{"formula": "Cr2Ru2O11", "sg": "R32", "xc": "r2SCAN+U+rVV10", "calculated minimum vertical gap of the isolated monolayer minus its band gap [eV]": 0.10, "ionisation energy of a free-standing layer [eV]": 8.36, "vacuum potential step across an isolated monolayer [eV]": 0.00, "calculated band gap increase from bulk to freestanding monolayer [eV]": 0.03, "net magnetic moment per unit area of a freestanding monolayer [μB per nm²]": 0}